Computed values

Formula, Space group, Case, Theory, Remark, Result
InAs, -, "substitutional erbium impurity at the indium site, under the most favorable growth conditions for the defect", r²SCAN+rVV10 with HSE06 band edges, -, formation energy with the Fermi level at midgap 1.64 eV
tetragonal CuInSe2 (101)/tetragonal AgAlSe2 (101) junction, -, -, r²SCAN+rVV10, not checked against measurements, band offset VBM(CuInSe2) − VBM(AgAlSe2) 0.90 eV; band offset CBM(CuInSe2) − CBM(AgAlSe2) -0.86 eV
ordered Ba0.5Sr0.5Te, P4/mmm, -, r²SCAN+rVV10, -, C11 60.0 GPa; C12 33.1 GPa; C13 9.6 GPa; C33 83.6 GPa; C44 13.6 GPa; C66 36.9 GPa
(010) V5Ni surface, Cmmm, thickness t = 18.1 Å, DFT-r2SCAN, -, average nearest-neighbor distance ⟨dNN⟩ 2.466 angstrom; film thickness t from the outermost nuclear positions 15.96 angstrom; shortest interatomic distance 2.419 angstrom